Simulation summary

r²SCAN+rVV10 run on Fr2NaLuBr6 (space group Fm-3m) finished: unit-cell volume = 1395 Å³, number of formula units Z = 4, volume per atom = 34.87 Å³
r²SCAN+rVV10 run on Ta3Sb2 (space group R-3m, No. 166) finished: unit-cell volume (hexagonal axes) = 631.9 Å³, number of atoms in the cell = 30
HSE12s run on ordered Ge0.4Si0.6 (space group Cm, No. 8) finished: unit-cell volume (20 atoms) = 421.6 Å³
DFT-r2SCAN run on Sr2Cu2Sn (space group C2/c, No. 15) finished: unit-cell volume (Z = 4) = 497.6 Å³, volume per atom = 24.88 Å³
DFT-PBEsol run on bcc scandium finished: unit-cell volume = 47.72 Å³, number of atoms in the cell = 2
SevenNet-0 (machine-learned potential) run on PtNi7Si4 (space group Pmm2, No. 25) finished: unit-cell volume (Z = 1) = 138.8 Å³
DFT-r2SCAN run on YbYAs (space group I4/mmm, No. 139) finished: unit-cell volume (12 atoms) = 308.8 Å³
OFR2 run on Zr3TaC2 (space group P-3m1, No. 164) finished: unit-cell volume = 192.9 Å³, number of formula units Z = 2, volume per atom = 16.08 Å³
MACE-MPA-0 (machine-learned potential) run on PtCrSb2 (space group P-3m1, No. 164) finished: unit-cell volume = 83.20 Å³, number of formula units Z = 1
DFT-r2SCAN run on TaFe2 (space group Fd-3m) finished: unit-cell volume = 322.1 Å³, number of formula units Z = 8, volume per atom = 13.42 Å³
PET-OMAD-S (machine-learned potential) run on Cs4TiSe4 (space group P-43m) finished: unit-cell volume = 352.7 Å³, number of formula units Z = 1, volume per atom = 39.19 Å³
DFT-r2SCAN run on Nb3Pt (space group Fm-3m, No. 225) finished: unit-cell volume = 273.9 Å³, number of formula units Z = 4
DFT-PBE run on GeSiO4 (space group I-4, No. 82) finished: unit-cell volume = 191.2 Å³, number of formula units Z = 2
DFT-r2SCAN run on Li3U3VSe8 (space group R-3m) finished: unit-cell volume (hexagonal axes, Z = 3) = 1100 Å³, volume per atom = 24.45 Å³
PET-OMAD-S+D3(BJ) (machine-learned potential) run on B2AlSb3 (space group C2221) finished: unit-cell volume (24 atoms) = 494.4 Å³
DFT-PBE run on LiBaSmSe3 (space group Cmcm, No. 63) finished: unit-cell volume = 665.0 Å³, number of formula units Z = 4, volume per atom = 27.71 Å³
MACE-MPA-0 (machine-learned potential) run on delafossite CuGaO2 (space group R-3m) finished: unit-cell volume (hexagonal axes, 12 atoms) = 137.8 Å³, volume per atom = 11.48 Å³
PET-OMAD-S (machine-learned potential) run on Ti2SiGe (space group Pmmm) finished: unit-cell volume = 59.27 Å³, number of formula units Z = 1
DFT-r2SCAN run on CsCuF4 (space group P4/mmm, No. 123) finished: unit-cell volume = 94.56 Å³, number of atoms in the cell = 6, volume per atom = 15.76 Å³
DFT-r2SCAN run on Mg3Zr9C2N10 (space group P31m, No. 157) finished: unit-cell volume (Z = 1) = 293.0 Å³
DFT-PBE run on B2 NiAl (space group Pm-3m) finished: unit-cell volume = 24.20 Å³, number of atoms in the cell = 2, volume per atom = 12.10 Å³
PET-OMat-S (machine-learned potential) run on SrMoO4 (strontium molybdate) (space group Cmcm, No. 63) finished: unit-cell volume = 414.8 Å³, number of atoms in the cell = 24
DFT-r2SCAN run on MoNi12In3 (space group P4/mmm, No. 123) finished: unit-cell volume (16 atoms) = 197.3 Å³
DFT (LDA) run on MgScSe2I (space group I-4m2, No. 119) finished: unit-cell volume = 280.3 Å³, number of atoms in the cell = 10, volume per atom = 28.03 Å³